Calculated properties

* La4Au in I4/mmm: r2SCAN meta-GGA unscreened plasma energy of free electrons 3.52 eV, least unscreened plasma energy over polarisations 2.36 eV, lowest plasmon 9.51 eV, plasmonic quality −ε1/ε2 at 633 nm 0.27, sunlight absorbed by an opaque piece 37 %, daylight through a 10 nm film 21 %
* Sc4CuAg in F-43m: r2SCAN meta-GGA unscreened plasma energy of free electrons 1.26 eV, lowest plasmon 12.20 eV, plasmonic quality −ε1/ε2 at 633 nm 0.06, sunlight absorbed by an opaque piece 44 %, daylight through a 10 nm film 25 %, mean interband ε2 from 800 to 2500 nm 36
* Pt7In3 in C2/m: r2SCAN meta-GGA unscreened plasma energy of free electrons 3.68 eV, least unscreened plasma energy over polarisations 2.88 eV, lowest plasmon 20.33 eV, plasmonic quality −ε1/ε2 at 633 nm 0.10, sunlight absorbed by an opaque piece 39 %, daylight through a 10 nm film 18 %
* ScIrPdGa in I-4m2: r2SCAN meta-GGA unscreened plasma energy of free electrons 5.14 eV, least unscreened plasma energy over polarisations 2.59 eV, lowest plasmon 13.92 eV, plasmonic quality −ε1/ε2 at 633 nm 0.06, sunlight absorbed by an opaque piece 42 %, daylight through a 10 nm film 29 %
* HfMnCu4 in F-43m: r2SCAN meta-GGA unscreened plasma energy of free electrons 4.35 eV, lowest plasmon 10.39 eV, plasmonic quality −ε1/ε2 at 633 nm 0.21, sunlight absorbed by an opaque piece 41 %, daylight through a 10 nm film 24 %, mean interband ε2 from 800 to 2500 nm 34
* La4SbP2O in Cmcm: r2SCAN+rVV10 unscreened plasma energy of free electrons 2.08 eV, least unscreened plasma energy over polarisations 0.91 eV, lowest plasmon 12.27 eV, sunlight absorbed by an opaque piece 68 %, daylight through a 10 nm film 47 %, width of hyperbolic range 0.00 eV
* Sr2TiIrO6 in Fm-3m: r2SCAN meta-GGA unscreened plasma energy of free electrons 2.39 eV, lowest plasmon 1.00 eV, width of clear window above plasmon 1.21 eV, sunlight absorbed by an opaque piece 75 %, daylight through a 10 nm film 70 %, mean interband ε2 from 800 to 2500 nm 0.23
* Ca2Pd5Zn2Sb in P4/mbm: r2SCAN meta-GGA unscreened plasma energy of free electrons 3.47 eV, least unscreened plasma energy over polarisations 2.73 eV, lowest plasmon 9.58 eV, plasmonic quality −ε1/ε2 at 633 nm 0.39, sunlight absorbed by an opaque piece 40 %, daylight through a 10 nm film 28 %
* Sc3Sb2O2 in C2/m: r2SCAN meta-GGA unscreened plasma energy of free electrons 3.11 eV, least unscreened plasma energy over polarisations 0.42 eV, lowest plasmon 6.12 eV, sunlight absorbed by an opaque piece 57 %, daylight through a 10 nm film 36 %, width of hyperbolic range 0.66 eV
* Ca6Ag16P in Im-3m: r2SCAN meta-GGA unscreened plasma energy of free electrons 3.11 eV, lowest plasmon 8.86 eV, plasmonic quality −ε1/ε2 at 633 nm 1.3, sunlight absorbed by an opaque piece 30 %, daylight through a 10 nm film 42 %, mean interband ε2 from 800 to 2500 nm 42
* Sr2CuIn in Amm2: r2SCAN meta-GGA unscreened plasma energy of free electrons 3.76 eV, least unscreened plasma energy over polarisations 2.09 eV, lowest plasmon 9.73 eV, plasmonic quality −ε1/ε2 at 633 nm 0.79, sunlight absorbed by an opaque piece 39 %, daylight through a 10 nm film 48 %
* Mo4GaGeC2 in P-6m2: r2SCAN meta-GGA unscreened plasma energy of free electrons 5.06 eV, least unscreened plasma energy over polarisations 3.41 eV, lowest plasmon 22.73 eV, plasmonic quality −ε1/ε2 at 633 nm 0.19, sunlight absorbed by an opaque piece 40 %, daylight through a 10 nm film 26 %
* LaAuAl2 in Cmcm: r2SCAN meta-GGA unscreened plasma energy of free electrons 3.18 eV, least unscreened plasma energy over polarisations 3.11 eV, lowest plasmon 13.41 eV, sunlight absorbed by an opaque piece 42 %, daylight through a 10 nm film 15 %, width of hyperbolic range 0.00 eV
* Y3Cu3Ga in C2/m: r2SCAN meta-GGA unscreened plasma energy of free electrons 2.87 eV, least unscreened plasma energy over polarisations 2.15 eV, lowest plasmon 13.11 eV, plasmonic quality −ε1/ε2 at 633 nm 0.66, sunlight absorbed by an opaque piece 38 %, daylight through a 10 nm film 40 %
* Y2Cu2Sn in Cmmm: r2SCAN meta-GGA unscreened plasma energy of free electrons 4.23 eV, least unscreened plasma energy over polarisations 3.18 eV, lowest plasmon 13.70 eV, plasmonic quality −ε1/ε2 at 633 nm 0.11, sunlight absorbed by an opaque piece 42 %, daylight through a 10 nm film 35 %
* SrRhPdBi2 in P21/m: r2SCAN+rVV10 unscreened plasma energy of free electrons 4.07 eV, least unscreened plasma energy over polarisations 3.07 eV, lowest plasmon 11.32 eV, plasmonic quality −ε1/ε2 at 633 nm 0.53, sunlight absorbed by an opaque piece 42 %, daylight through a 10 nm film 48 %